Simulation summary

Crystal  Symmetry  Method  Average electron effective mass [m₀]
LiNNpSe  R-3m  r²SCAN  3.50